At the r²SCAN level, InAu2Mg8 (Imm2, No. 44) shows an E_hull of 46 meV per atom, a cohesive energy of the solid of 2.39 eV per atom, an electronic DOS g(EF) of 0.30 per eV per atom, a bare electronic specific heat coefficient γ of 7.7 mJ/(mol K²), a ρ of 5.16 g/cm3 and a formation enthalpy with spin-orbit coupling of -0.320 eV per atom.